First-principles data

Task: estimate the r²SCAN result for GaLaNiPd (space group P3̄m1).
Answer: width of hyperbolic range 0.00 eV and mean interband ε2 from 800 to 2500 nm 29

Task: estimate the r²SCAN result for MgVRu2 (space group P4/mmm).
Answer: mean Bader basin volume (Mg) 5.1 Å³, mean Bader basin volume (V) 9.1 Å³ and mean Bader basin volume (Ru) 21.1 Å³

Task: estimate the r2SCAN+rVV10 result for a two-layer AcTe₂Se slab (remark: this method failed a lab check: work of separation).
Answer: work of separation 0.353 J/m²

Task: estimate the r2SCAN+rVV10 and r2SCAN result for S₄SnSr₃ (space group Pmm2) (remark: signs depend on the cell's orientation).
Answer: piezoelectric stress coefficient (e15) 0.81 C/m², piezoelectric stress coefficient (e24) -0.22 C/m², piezoelectric stress coefficient (e31) 0.07 C/m², piezoelectric stress coefficient (e32) -0.11 C/m² and piezoelectric stress coefficient (e33) 0.52 C/m²

Task: estimate the r²SCAN result for LaRuSn3 (space group I4mm).
Answer: states at Fermi level with spin-orbit coupling 0.40 per eV per atom

Q: What does r2SCAN+U give for Co3B7O13I (space group R3c) (at 600 K)?
A: The lattice thermal conductivity (a) is 3.4 W/(m K), the lattice thermal conductivity (b) is 3.4 W/(m K) and the lattice thermal conductivity (c) is 4.4 W/(m K).

Q: What does r2SCAN+rVV10 give for C8H20Br2N2 (space group P21/c)?
A: The bulk modulus is 18 GPa.

Q: What does PBEsol give for Pd substituting for Ni (site 2 of 3) in Ba6Ni5O15 (space group R32) (1 in 5) (remark: doubtful)?
A: The computed widest gap near the Fermi level is 0.298 eV.

Q: What does r²SCAN give for Co₃MgSb₃Ta₂ (space group Cc)?
A: The mean electron effective mass is 1.50 electron masses.

Q: What does PBEsol give for FePt3 (space group Cmcm) (remark: not the ground state)?
A: The density is 18.57 g/cm³, the mean distance to the nearest neighbour is 2.698 Å, the lattice constant a is 5.468 Å, the lattice constant b is 9.387 Å, the lattice constant c is 4.466 Å and the mean distance from the Pt site to its 12 nearest neighbours is 2.728 Å.
Experimentally, FePt3 (isoferroplatinum, Pm-3m) has a density of 18.42 g/cm³ (calculated from X-ray cell).

Task: estimate the HSE06 result for the (101̄1) surface of huntite-type samarium ferroborate (outermost layer O, subsurface O and Fe, from the bulk band edges) (remark: 4f levels left out).
Answer: surface electron affinity 4.52 eV

Task: estimate the r2SCAN+rVV10 result for the (010) surface of Ge2TeSe (space group Pmc21) (ending in GeTe over GeSe, from the bulk band edges).
Answer: surface electron affinity 4.40 eV

Task: estimate the HSE06+D3(BJ) result for F₆Ge₄S (space group R3) (at 6 GPa) (remark: doubtful: it relaxed to a cell whose proportions differ from the given one's by over 8%).
Answer: computed band gap 3.70 eV

Task: estimate the HSE06 result for FePd₃Pt₅ (space group Imm2) (spins ferromagnetic).
Answer: volume 14.8 Å³ per atom

Q: What does r²SCAN give for the Si_C-Va_C associate in diamond (carbon)?
A: The binding energy (positive if they attract) (Si_C(0) + v_C(+1) → Si_C–v_C(+1)) is 4.49 eV, the binding energy (positive if they attract) (Si_C(0) + v_C(0) → Si_C–v_C(0)) is 4.91 eV, the binding energy (positive if they attract) (Si_C(0) + v_C(-1) → Si_C–v_C(-1)) is 5.64 eV and the binding energy (positive if they attract) (Si_C(0) + v_C(-2) → Si_C–v_C(-2)) is 7.95 eV.

Task: estimate the r2SCAN+rVV10 result for CsCuS₃Te (space group P2₁3).
Answer: change of the mean refractive index with pressure 109.27 10⁻³ per GPa, largest acousto-optic figure of merit for longitudinal sound 343.92 10⁻¹⁵ s³/kg and largest Brillouin figure n⁷p²/ρv 3317.8 10⁻⁹ m² s/kg

Task: estimate the r²SCAN result for Al₂Pd₈Sb (space group Imm2).
Answer: colour CIELAB (L*) 80, colour CIELAB (a*) -1, colour CIELAB (b*) 4 and colour CIELAB (C*) 4

Q: What does r2SCAN+rVV10 shifted to the HSE06 gap give for RbTe₅Tl (space group Cm)?
A: The computed onset above band gap is 0.47 eV, the onset of direct absorption at 10 per μm is 0.99 eV, the direct absorption at 589 nm is 38 per μm and the efficiency of an ideal solar cell 0.5 μm thick by direct absorption is 8.2 %.

Task: estimate the r²SCAN result for La2Mn3CuGe4 (space group P-4m2).
Answer: quadrupole coupling size (Cu) 0.875 MHz and highest NQR line (Cu) 0.483 MHz

Q: What does r2SCAN+U+rVV10 give for Br₆CeMn (space group P3̄1m)?
A: The net magnetic moment is 0.62 μB per atom.

Q: What does r²SCAN give for Mo₃Ti₄V₄ (space group C2/m)?
A: The states at the Fermi level is 1.07 per eV per atom.

Q: What does r2SCAN with HSE06 band edges give for an Al_Mg center in BeMgP₄Sn₂ (space group I4̄)?
A: The transition level above valence band (+1/0) is 1.85 eV and the transition level below conduction band (+1/0) is 0.03 eV.

Q: What does r²SCAN give for Y2ScRu (space group Imm2)?
A: The volume is 24.2 Å³ per atom.

Task: estimate the r2SCAN+U result for FeMg₂O₆Te (space group P1).
Answer: field gradient Vzz (Fe) 17.7 ×10²¹ V/m², field gradient's asymmetry (Fe) 0.05, field gradient Vzz (Te) 3.50 ×10²¹ V/m² and field gradient's asymmetry (Te) 0.13

Task: estimate the HSE06 + SOC result for free carriers (electrons) in zinc tin arsenide (space group R3m).
Answer: Seebeck coefficient at 900 K (doping 1e+18 per cm³) -78 μV/K, Seebeck coefficient at 900 K (doping 1e+19 per cm³) -129 μV/K and Seebeck coefficient at 900 K (doping 1e+20 per cm³) -160 μV/K

Task: estimate the r²SCAN result for potassium yttrium carbonate (space group C2/c).
Answer: distance to the next valence band 0.39 eV

Q: What does DD-RSH-CAM give for cadmium tin phosphide chalcopyrite (+6.75% shear strain between [001] and [100])?
A: The computed band gap is 0.84 eV.
Experiment gives unstrained CdSnP2 (chalcopyrite, I-42d) a band gap of 1.17 eV.

Q: What does r2SCAN with HSE06 band edges give for a Hf_Ca center in ordered Sr₀.₇₅Ca₀.₂₅HfO₃ (space group Pm)?
A: The unpaired electrons (charge +2) is 0.00, the unpaired electrons (charge +1) is 1, the unpaired electrons (charge 0) is 0.00 and the unpaired electrons (charge -1) is 1.

Q: What does r²SCAN give for Ag4ZnIn2 (space group C2/m)?
A: The electrons per atom (filled shells, Ag 4d) is 9.8, the band centre from the Fermi level (filled shells, Ag 4d) is -5.22 eV, the electrons per atom (filled shells, Zn 3d) is 10, the band centre from the Fermi level (filled shells, Zn 3d) is -7.73 eV, the electrons per atom (filled shells, In 5s) is 1.4 and the band centre from the Fermi level (filled shells, In 5s) is -5.56 eV.

Q: What does r²SCAN give for LaNp₃O₁₂Tl₄ (space group Im3̄m)?
A: The volume is 16.6 Å³ per atom.

Q: What does r²SCAN give for Al₂Ca₈Si (space group Immm)?
A: The net magnetic moment is 0.13 μB per atom.

Q: What does HSE06 + SOC give for holes in the valence band of Hg₂MgTe₃ (space group Cmc2₁)?
A: The Seebeck coefficient at 600 K (doping 1e+18 per cm³) is 557 μV/K, the Seebeck coefficient at 600 K (doping 1e+19 per cm³) is 362 μV/K, the Seebeck coefficient at 600 K (doping 1e+20 per cm³) is 183 μV/K and the Seebeck coefficient at 600 K (doping 1e+21 per cm³) is 55 μV/K.